{"compound": "a-Si₀.₅₆Ge₀.₂₄Al₀.₂O₁.₉", "method": "r²SCAN+rVV10", "remark": "a learned potential made the glass", "optical relative permittivity ε_opt": 2.34, "total static dielectric constant": 4.67}
{"compound": "hexagonal SnSrSi₃O₉", "space_group": "P-6c2", "system": "300 K", "method": "DFT-r2SCAN", "upper cut-off frequency enclosing 50% of the integrated spectral thermal conductivity κ(ω) for 100 nm grains [cm⁻¹]": 83, "upper cut-off frequency enclosing 90% of the integrated spectral thermal conductivity κ(ω) for 100 nm grains [cm⁻¹]": 320}
{"compound": "tetragonal Ir₃TaLa₂Si₄", "space_group": "P-4m2", "method": "DFT-r2SCAN", "real relative permittivity (n² − k²) at 633 nm": 1.1, "ε_2 at 633 nm": 17}
{"compound": "cubic InFe₄Nb", "space_group": "F-43m", "method": "DFT-r2SCAN", "magnetization [T]": 1.12, "Fermi-level spin polarization [%]": 23}
{"compound": "monoclinic cesium hydroxide (CsOH)", "space_group": "P2₁/m", "method": "r²SCAN+rVV10", "E_above_hull [meV per atom]": 24, "E_coh [eV per atom]": 3.43, "calculated density [g/cc]": 4.35}
{"compound": "β-trilithium phosphate", "system": "Cu substitutional on Li (Cu(Li)), at (0, 0.16, 0), Wyckoff 2a", "method": "r²SCAN with HSE06 band edges", "remark": "further charges may be stable", "ZPL position for electron capture by a center of charge +1 [eV]": 5.43, "Franck–Condon shift for electron capture at charge +1 [eV]": 1.04, "average phonon energy ⟨ħω⟩ for electron trapping at a defect of charge +1 [meV]": 87, "lower bound on the Huang–Rhys factor S for electron capture in charge state +1": 12.0, "classical energy barrier to non-radiative electron capture by the defect in charge state +1 [eV]": 4.62, "photoluminescence peak energy for radiative recombination of a conduction-band electron with the defect in charge state +1 [eV]": 4.39}
{"compound": "cubic Zr₆BeK₈Cl₂₀", "space_group": "Fm-3m", "method": "r²SCAN+rVV10", "minimum Be–Zr interatomic distance [angstrom]": 2.33, "minimum Zr–Cl interatomic distance [angstrom]": 2.60, "minimum K–Cl interatomic distance [angstrom]": 2.93}
{"compound": "tetragonal strontium metatantalate (SrTa₂O₆)", "space_group": "P4/mmm", "system": "(001) biaxial strain, ε_∥ = +2%, ε_⊥ = 0", "method": "DFT-r2SCAN", "strong optical absorption onset E_onset at 10 μm⁻¹ [eV]": 3.736, "optical reflectance for 589 nm light [%]": 15.39, "index of refraction at 589 nm": 2.291, "k at 589 nm": 0.000, "index of refraction at 193 nm": 1.471, "k at 193 nm": 1.853}
{"compound": "triclinic Zn₂Au₃Cu₄", "space_group": "P-1", "method": "DFT-r2SCAN", "average volume per atom [A^3/atom]": 14.1}
{"compound": "monoclinic ScCuS₂", "space_group": "C2/m", "system": "600 K", "method": "DFT-r2SCAN", "upper cut-off frequency enclosing 50% of the integrated spectral thermal conductivity κ(ω) [cm⁻¹]": 45, "upper cut-off frequency enclosing 90% of the integrated spectral thermal conductivity κ(ω) [cm⁻¹]": 137}
{"compound": "LaPuNI2Br", "space_group": "C2/m", "method": "r²SCAN+rVV10 shifted to the HSE06 gap", "static index of refraction (electronic only)": 2.27, "ion-clamped dielectric constant": 5.15, "index of refraction at 589 nm": 2.39, "birefringence Δn at long wavelengths": 0.108, "birefringence value (Δn) at λ = 589 nm": 0.286, "absorption threshold for vertical transitions at α = 1 μm⁻¹ [eV]": 2.03}
{"compound": "antiperovskite rubidium auride oxide", "space_group": "Pm-3m", "method": "DFT-HSE06", "calculated minimum vertical band gap [eV]": 1.144}